formula  symmetry  case  functional  density of states within about 0.4 eV of the Fermi level [states/eV per atom]
LaCuHgAu  Amm2, #38  1 + 1 superlattice  WC  0.566